r2SCAN run on monoclinic MnNi₃Na₂O₈ (space group C2/m) finished: cell volume V (28 atoms) = 311.9 Å³, volume per atom = 11.14 Å³
r2SCAN run on tetragonal InZn₃Pt₄La₂ (space group P4̄m2) finished: cell volume V (10 atoms) = 199.7 Å³, volume per atom = 19.97 Å³
r2SCAN run on monoclinic MoPd₂O₄ (space group P2/c) finished: volume of the conventional unit cell = 174.4 Å³, number of formula units Z = 2
LDA run on LaBiTe3 (space group Cmcm) finished: unit cell volume = 666.7 Å³, number of atoms in the cell = 20
PET-OMAD-S (machine-learned potential) run on tetragonal In₇CdBa₂ (space group P4̄m2) finished: cell volume V = 288.3 Å³, number of atoms in the cell = 10, volume per atom = 28.83 Å³
SevenNet-l3i5 (machine-learned potential) run on tetragonal HgMg₃O₄ (space group P4/mmm) finished: cell volume = 91.49 Å³, number of formula units Z = 1
HSE06 run on SrSnTeO6 (space group P312) finished: unit-cell volume (9 atoms) = 131.3 Å³
SevenNet-0 (machine-learned potential) run on orthorhombic HgPb₃SeTe₃ (space group Amm2) finished: conventional cell volume (16 atoms) = 547.3 Å³
rigid-ion Morse (force field) run on orthorhombic Sn₃SiO₈ (space group Cmmm) finished: unit cell volume = 263.7 Å³, number of formula units Z = 2
PET-OMat-S (machine-learned potential) run on Fe3GeN (space group Cmcm) finished: conventional cell volume = 211.7 Å³, number of atoms in the cell = 20
PBEsol run on orthorhombic TlV₂Nb₃ (space group Cmmm) finished: unit cell volume (12 atoms) = 201.5 Å³
r2SCAN-L run on cubic InPtRhMn (space group F4̄3m) finished: unit cell volume = 256.5 Å³, number of atoms in the cell = 16, volume per atom = 16.03 Å³